Simulation summary

zinc-blende AlP in F-43m, No. 216 was studied in PET-OMAD-S+D3(BJ) (machine-learned potential), where its unit-cell volume equals 159.7 Å³, its number of atoms in the cell equals 8 and its volume per atom equals 19.96 Å³.

WBr2Cl2 in C2/m, No. 12 was studied in r2SCAN+U+rVV10, where its unit-cell volume equals 268.7 Å³ and its number of atoms in the cell equals 10.

Within r²SCAN, K2CaCdBi2 in P-4m2, No. 115 is found to have a unit-cell volume of 218.9 Å³ and a number of formula units Z of 1.

MnTa2O6 in P42/mnm, No. 136 was studied in r²SCAN, where its unit-cell volume equals 211.5 Å³, its number of atoms in the cell equals 18 and its volume per atom equals 11.75 Å³.

Within r2SCAN+rVV10, PtZrSbS4Br3 in P-1, No. 2 is found to have a unit-cell volume of 536.6 Å³ and a number of atoms in the cell of 20.

Ti6Mn4CoPd in I4/mmm, No. 139 was studied in PBEsol, where its unit-cell volume equals 313.9 Å³ and its number of formula units Z equals 2.

AlCoNiCu in Pmmm was studied in PBEsol, where its unit-cell volume (Z = 1) equals 44.48 Å³ and its volume per atom equals 11.12 Å³.

HfTa3Si2 in Fmm2, No. 42 was studied in r²SCAN, where its unit-cell volume equals 396.7 Å³, its number of atoms in the cell equals 24 and its volume per atom equals 16.53 Å³.

Within PET-MAD-S 1.6 (machine-learned potential), CaHfN2 in I41/amd, No. 141 is found to have a unit-cell volume (16 atoms) of 205.5 Å³ and a volume per atom of 12.84 Å³.

Within HSE06, Ta2MoPd in P4/mmm, No. 123 is found to have a unit-cell volume of 66.18 Å³ and a number of atoms in the cell of 4.

Mo4Ag in P-1, No. 2 was studied in HISS, where its unit-cell volume equals 78.49 Å³ and its number of atoms in the cell equals 5.

Within r²SCAN, MnRh in Cmmm is found to have a unit-cell volume (Z = 6) of 165.4 Å³.

Within PET-MAD-S 1.6 (machine-learned potential), MgCd3Se4 in Amm2, No. 38 is found to have a unit-cell volume (16 atoms) of 450.6 Å³.

Within LDA, MoRu2Cu in I4/mmm, No. 139 is found to have a unit-cell volume of 105.8 Å³ and a number of atoms in the cell of 8.

Within HSEsol, LiDy2NbO6 in R3, No. 146 is found to have a unit-cell volume (hexagonal axes) of 373.2 Å³ and a number of formula units Z of 3.

GaAlAsSb in R3m, No. 160 was studied in PBE+D3, where its unit-cell volume (hexagonal axes) equals 317.0 Å³ and its number of formula units Z equals 3.

Within r2SCAN+U, Ra2BiCoO6 in I4/mmm, No. 139 is found to have a unit-cell volume of 296.8 Å³ and a number of atoms in the cell of 20.

PbTiO3 in R3m, No. 160 was studied in PBE, where its unit-cell volume (hexagonal axes) equals 195.3 Å³, its number of atoms in the cell equals 15 and its volume per atom equals 13.02 Å³.

Within r2SCAN+rVV10, KIn2NpCl6 in R3, No. 146 is found to have a unit-cell volume (hexagonal axes, Z = 3) of 949.2 Å³.

ZrTe in P-6m2 was studied in r²SCAN, where its unit-cell volume (Z = 1) equals 48.54 Å³.

Within r²SCAN, CsWO3F in Pmn21, No. 31 is found to have a unit-cell volume (Z = 2) of 201.1 Å³.

Within LDA, CaCdSi in P63/mmc, No. 194 is found to have a unit-cell volume of 131.0 Å³, a number of formula units Z of 2 and a volume per atom of 21.84 Å³.

FeGe2 in I4/mcm, No. 140 was studied in rVV10, where its unit-cell volume equals 177.7 Å³, its number of formula units Z equals 4 and its volume per atom equals 14.81 Å³.

RbPrNb2O7 in Imma was studied in r²SCAN, where its unit-cell volume equals 667.0 Å³ and its number of atoms in the cell equals 44.

Within r²SCAN, SnSb in P6/mmm, No. 191 is found to have a unit-cell volume of 56.30 Å³ and a number of atoms in the cell of 2.

Within r²SCAN, ScMg2ZrCu2Au2 in P-4m2, No. 115 is found to have a unit-cell volume (Z = 1) of 138.9 Å³.

PdPtAg7 in P-6, No. 174 was studied in EAM (force field), where its unit-cell volume equals 149.4 Å³, its number of atoms in the cell equals 9 and its volume per atom equals 16.59 Å³.

In4AsPSb2 in I-4, No. 82 was studied in PBEsol, where its unit-cell volume equals 487.3 Å³, its number of formula units Z equals 2 and its volume per atom equals 30.46 Å³.

Within PBEsol, Sr7CaP4 in R3m, No. 160 is found to have a unit-cell volume (hexagonal axes, 36 atoms) of 1433 Å³.

Ca3GeN3 in R-3, No. 148 was studied in r²SCAN, where its unit-cell volume (hexagonal axes, 42 atoms) equals 677.5 Å³.

NbMoRuNi in P-1, No. 2 was studied in SevenNet-l3i5 (machine-learned potential), where its unit-cell volume equals 58.75 Å³, its number of atoms in the cell equals 4 and its volume per atom equals 14.69 Å³.

Within r2SCAN+D3(BJ), MgRh5 in R32 is found to have a unit-cell volume (hexagonal axes) of 248.7 Å³ and a number of formula units Z of 3.